Computed values

formula	space group	theory	result
CaPt2GaPb	P4/nmm	GGA-PBEsol	unit cell volume 206.6 Å³; number of atoms in the cell 10
Pb2CdO3	I4/mmm	r²SCAN	conventional cell volume 206.6 Å³; number of formula units Z 2